formula & space group & case & theory & result \\
\hline
monoclinic Nb₄Ca₂SrNaO₁₂ & Pm & - & DFT (r2SCAN) & minimum principal-axis plasma energy ħω_p,min 3.82 eV; intermediate-to-maximum principal plasma frequency ratio 0.99; solar absorptance of a flat surface 51 %; luminous transmittance in daylight (10 nm film) 96 %; plasmonic quality factor −ε1/ε2 at 633 nm 0.30; reflectance at 633 nm 27 % \\
cubic Cu₃CsS₃ & Pm3̄n & - & DFT (r2SCAN) & minimum principal-axis plasma energy ħω_p,min 2.66 eV; intermediate-to-maximum principal plasma frequency ratio 1; solar absorptance of a flat surface 61 %; luminous transmittance in daylight (10 nm film) 88 %; plasmonic quality factor −ε1/ε2 at 633 nm 0.00; reflectance at 633 nm 9 % \\
trigonal YCa₂S₃ & P3̄m1 & - & DFT (r2SCAN) & minimum principal-axis plasma energy ħω_p,min 1.59 eV; intermediate-to-maximum principal plasma frequency ratio 1; solar absorptance of a flat surface 58 %; luminous transmittance in daylight (10 nm film) 93 %; plasmonic quality factor −ε1/ε2 at 633 nm 0.20; reflectance at 633 nm 18 % \\
rhombohedral FeMn₃Y₂ & R3̄m & wavelength: 633, thickness: 10 & DFT (r2SCAN) & minimum principal-axis plasma energy ħω_p,min 1.56 eV; intermediate-to-maximum principal plasma frequency ratio 0.97; reflectance at 633 nm 53 %; plasmonic quality factor −ε1/ε2 at 633 nm 0.09; color coordinate L* 77; color coordinate a* 1 \\
cubic Cu₄Mg₂Li₅Ge₄ & F4̄3m & - & r²SCAN+rVV10 & minimum principal-axis plasma energy ħω_p,min 5.27 eV; intermediate-to-maximum principal plasma frequency ratio 1; solar absorptance of a flat surface 37 % \\